ZrTi2PdO [I4/mcm] | r2SCAN | energy above the convex hull 15 meV per atom | cohesive energy 5.85 eV per atom | DOS(E_F) 0.59 per eV per atom | bare Sommerfeld coefficient 6.95 mJ/(mol K²) | density ρ 6.98 g/cm^3